Q: What does HSE06 hybrid DFT give for Ir on Si's site in amorphous Si4O5N2 (mean over sites) (remark: this method missed its lab check in oxides; a learned potential made the glass; HSE06 spreads holes too much in silica; often inside a band)?
A: The vertical (Franck–Condon) 0 → +1 transition level above the VBM is -0.12 eV, the vertical (Franck–Condon) 0 → +1 transition level below the CBM is 5.57 eV, the vertical (Franck–Condon) -1 → -2 transition level above the VBM is 5.85 eV and the vertical (Franck–Condon) -1 → -2 transition level below the CBM is -0.40 eV.

Q: What does HSE06 hybrid DFT give for O vacancy in amorphous ZrSiO4 (mean over sites) (remark: this method missed its lab check; a learned potential made the glass)?
A: The vertical (Franck–Condon) +1 → +2 transition level above the VBM is 2.14 eV, the vertical (Franck–Condon) +1 → +2 transition level below the CBM is 3.39 eV, the vertical (Franck–Condon) 0 → +1 transition level above the VBM is 1.30 eV, the vertical (Franck–Condon) 0 → +1 transition level below the CBM is 4.31 eV, the vertical (Franck–Condon) -1 → 0 transition level above the VBM is 4.02 eV and the vertical (Franck–Condon) -1 → 0 transition level below the CBM is 1.59 eV.

Task: estimate the HSE06 hybrid DFT result for interstitial copper in amorphous O-Sr-Ti (20 at.% Sr and 20 at.% Ti, balance O) (mean over sites) (remark: this method missed its lab check; a learned potential made the glass; only 1 of 6 sites gave a value).
Answer: vertical (Franck–Condon) 0 → -1 transition level above the VBM 4.81 eV and vertical (Franck–Condon) 0 → -1 transition level below the CBM -0.02 eV

Task: estimate the HSE06 hybrid DFT result for interstitial gold in amorphous Si-N-O (40 at.% N and 20 at.% O, balance Si) (mean over sites) (remark: this method missed its lab check in oxides; a learned potential made the glass).
Answer: vertical (Franck–Condon) +1 → 0 transition level above the VBM 3.94 eV, vertical (Franck–Condon) +1 → 0 transition level below the CBM 0.75 eV, vertical (Franck–Condon) 0 → +1 transition level above the VBM 1.07 eV, vertical (Franck–Condon) 0 → +1 transition level below the CBM 3.62 eV, vertical (Franck–Condon) 0 → -1 transition level above the VBM 3.64 eV and vertical (Franck–Condon) 0 → -1 transition level below the CBM 1.05 eV